DFT results

When NiTlCs2Br3Cl3 (#139) is calculated with r2SCAN, the formation energy from the elements is -1.39 eV atom⁻¹.

When CsLi2Br2Cl (Cmcm) is calculated with r2SCAN+rVV10, the formation energy from the elements is -1.95 eV atom⁻¹.

We ran r2SCAN on intermetallic Sc6HfZr (#25) and found that its formation energy from the elements is 0.01 eV atom⁻¹.

When intermetallic Sr2Zn15In2 (#166) is calculated with r2SCAN, the formation energy from the elements is -0.18 eV atom⁻¹.